1. RhSrTl$_3$ (No. 221): r2SCAN density 9.22 g/cm³, cohesive energy 2.86 eV/atom, states at Fermi level 0.698 per eV per atom
2. Br$_2$Cl$_6$KNb (No. 2), ISPIN = 1: optB86b-vdW density 2.94 g/cm³
3. C$_2$RhSr$_2$ (No. 164): r2SCAN density 4.79 g/cm³, cohesive energy 5.14 eV/atom, states at Fermi level 0.55 per eV per atom
4. V9As (P4/m): PBEsol density 6.82 g/cm³, states at Fermi level 1.27 per eV per atom
5. Mn3Br4Cl4 (C2/m): r²SCAN+rVV10 density 3.74 g/cm³, energy above competing phases 22 meV/atom, cohesive energy 3.19 eV/atom, states at Fermi level 0.17 per eV per atom
6. Be$_3$Ir (No. 12): r2SCAN density 9.55 g/cm³, energy above competing phases -13 meV/atom, cohesive energy 5.17 eV/atom, states at Fermi level 0.04 per eV per atom
7. Ba2LaBiO6 (R-3): r2SCAN density 7.00 g/cm³, energy above competing phases -64 meV/atom, cohesive energy 5.33 eV/atom
8. F$_4$Na$_5$Sb (No. 164): r²SCAN+rVV10 density 3.52 g/cm³, energy above competing phases 58 meV/atom, cohesive energy 3.62 eV/atom, states at Fermi level 0.04 per eV per atom
9. InRbS$_2$ (No. 119): r2SCAN density 3.98 g/cm³, energy above competing phases 47 meV/atom, cohesive energy 3.39 eV/atom
10. BiNaTe$_2$ (No. 160): PBEsol density 5.062 g/cm³, mean distance to the nearest neighbour 2.934 Å, lattice constant a 5.247 Å, lattice constant c 20.11 Å, mean distance from the Na site to its 4 nearest neighbours 3.067 Å
11. CdK$_2$O$_2$ (No. 139): PBE density 3.30 g/cm³, energy above competing phases 13 meV/atom, cohesive energy 2.88 eV/atom
12. Co2SiO4 (I-42d): r2SCAN density 4.39 g/cm³, cohesive energy 5.56 eV/atom [observed: Co2SiO4 (olivine, Pnma): density 4.716 g/cm³ (298 K, X-ray diffraction)]
13. AcGeRbSe$_4$ (No. 4): r²SCAN+rVV10 density 5.27 g/cm³, cohesive energy 4.21 eV/atom
14. AuF$_6$Rb (No. 148): r2SCAN density 5.16 g/cm³, energy above competing phases -175 meV/atom
15. F$_2$OU (No. 63): r2SCAN density 9.81 g/cm³, cohesive energy 6.38 eV/atom
16. BaGe$_2$Mo$_2$ (No. 139): r2SCAN density 7.09 g/cm³, energy above competing phases 222 meV/atom, cohesive energy 4.39 eV/atom, states at Fermi level 0.57 per eV per atom